DFT results

According to hybrid DFT (HSE06), TaVIn (space group Imma) has a computed band gap of 0.00 eV.
According to r2SCAN+rVV10, amorphous Ge48Te34Se18 (remark: a learned potential made the glass) has a density of 5.24 g/cm³.
At the DFT (r2SCAN) level, Zn5Co (space group Cmmm) shows a bulk modulus of 111 GPa.
At the r2SCAN+rVV10 level, Pb(111) on TiO2-ended BaTiO3(001) (cubic perovskite structure) (remark: this method failed a lab check: a work of adhesion's change between two substrates) shows a work of separation of 0.63 J/m², a work of adhesion (at most twice the metal's surface energy) of 0.63 J/m² and a contact angle of 70 degrees.
At the DFT-PBEsol level, SnInCu2 (space group Pmmn) shows a computed band gap of 0.00 eV.
According to r2SCAN+U shifted to the HSE06 gap, orthorhombic FeLuO3 has a refractive index at 589 nm (along a) of 2.31, a refractive index at 589 nm (along b) of 2.25 and a refractive index at 589 nm (along c) of 2.29.
At the DFT (r2SCAN) level, ErPm2Li3S6 (space group C2/m) (remark: 4f levels left out) shows an energy above hull of 6 meV/atom and a density of 4.37 g/cm³.
At the DFT (r2SCAN) level, InZnMn4C2 (space group P-6m2) (remark: metallic, and in good metals electrons carry most of the heat) shows a bulk over shear modulus of 1.47, a longitudinal sound speed of 6.08 km/s, a transverse sound speed of 3.63 km/s, a mean sound speed of 4.01 km/s, a Debye temperature of 519 K and a minimum lattice thermal conductivity of 1.4 W/(m K).
According to DFT (r2SCAN), FeHf6Se2 (space group P-62m) has a volume of 18.6 Å³/atom.
According to r2SCAN+rVV10, a La4Ti3O12(0001) [R-3]/WSe2(0001) [P63/mmc] stack has a work of separation of 0.496 J/m², a shortest distance across of 3.22 Å and an interface dipole of -0.281 eV.
At the r2SCAN+rVV10 level, SnSe monolayer supported on In(001) shows a unrelaxed work of separation of 0.508 J/m², a spacing of 3.091 Å, a work function of the contact of 3.973 eV and a change of vacuum level on adding the sheet of -0.021 eV.
At the DFT (r2SCAN) level, MoV2TaO6 (space group R3) (+1.6% biaxial strain in the (0001) plane) shows a lattice constant a of 5.061 Å, a lattice constant c of 14.67 Å, a density of 7.268 g/cm³, a mean distance to the nearest neighbour of 2.025 Å, a shortest distance from Ta to its first shell of neighbours of 2.029 Å and a longest distance from Ta to its first shell of neighbours of 2.104 Å.
According to DFT (r2SCAN), ordered Sr0.25Ca0.75Rh2 (space group R3m) has a bulk modulus of 131 GPa.
According to hybrid DFT (HSE06), KYbP2O7·2H2O (space group P21/c) has a computed least direct gap of 4.78 eV.
At the DFT (r2SCAN) level, kagome metal Bi5Ti3Cs shows a shear modulus of 15 GPa and a Young's modulus of 38 GPa.
At the DFT (r2SCAN) level, Pt3Y2Ge (space group R-3m) shows a permittivity at 633 nm (ε1) of -1.6 and a permittivity at 633 nm (ε2) of 15.